DFT results

At the OFR2 level, orthorhombic Zn2PdBa in Cmcm (remark: doubtful: it includes the strain energy of another functional's geometry) shows a formation energy of -0.4 eV per atom. According to DFT (r2SCAN), monoclinic Dy3SbO3 in C2/m has a nearest neighbours (Dy–O) of 2.19 Å and a nearest neighbours (Dy–Sb) of 3.16 Å. According to r²SCAN+rVV10, amorphous Ge24Se65S11 (remark: a learned potential made the glass) has a density of 3.987 g/cm³, a Young's modulus of 14.813 GPa, a mean coordination of 2.480, a mean bond length of 2.350 Å and a formation energy of -0.143 eV/atom. According to hybrid DFT (HSE06), Ba3Ga2Ge2 in Immm (remark: without LO-TO splitting) has a highest zone-center phonon frequency of 244 cm⁻¹. According to DFT (PBEsol), hexagonal Pd2Ge in P-62m (shear strain of +5.4% between the [0001] and [11-20] directions) has a lowest optical phonon at the zone centre (negative if imaginary) of 60.22 cm⁻¹. According to r²SCAN+rVV10, Cu3Cd6In3Sn2S14 in P1 has a shear modulus of 19 GPa and a Young's modulus of 50 GPa. At the DFT (r2SCAN) level, monoclinic Zn2SiF8 in C2/m shows a highest phonon frequency of 834 cm-1, a highest longitudinal phonon frequency at gamma of 834 cm-1, a mean phonon frequency of 337 cm-1, a Debye temperature of the mean phonon frequency of 647 K, a widest phonon gap of 107 cm-1 and a zero point energy of 62.7 meV/atom. According to r²SCAN+rVV10 and r²SCAN, Ga3AlSb4 in P-43m has a largest longitudinal e of 0.21 C/m², a largest longitudinal d of 2.4 pC/N, a largest shear d of 4.2 pC/N, a size of hydrostatic d of 0.0 pC/N, a largest longitudinal g of 18.4 mV m/N and a largest thickness coupling k2 of 0.3 %. At the hybrid DFT (HSE06) level, Mg on Ga's site next to S on O's site in beta-Ga2O3 in C2/m (remark: Mg_Ga–S_O(+5) has rearranged away from the named sites; Mg_Ga–S_O(+5) may not be converged; S_O(+4) may not be converged; the host may rearrange around S_O(+4)) shows a binding energy (positive if they attract) (Fermi level at the host's own trapped hole's level) of 3.49 eV. According to r²SCAN+rVV10, trigonal Ca2SrSe3 in P-3m1 has a mean phonon frequency (Sr) of 124 cm-1, a mean phonon frequency (Ca) of 175 cm-1 and a mean phonon frequency (Se) of 128 cm-1. According to DFT-LDA, trigonal GeSi10C in P3m1 (ε_biax = -1% in the (0001) plane) has a volume of 18 Å³ per atom. According to hybrid DFT (HSE06), the hexagonal Cu6GeWS8 (10-10) surface in P6_3mc (terminated by a half-occupied layer of Cu4S4 over CuWS2, from the bulk band edges) has a surface electron affinity of 3.3 eV.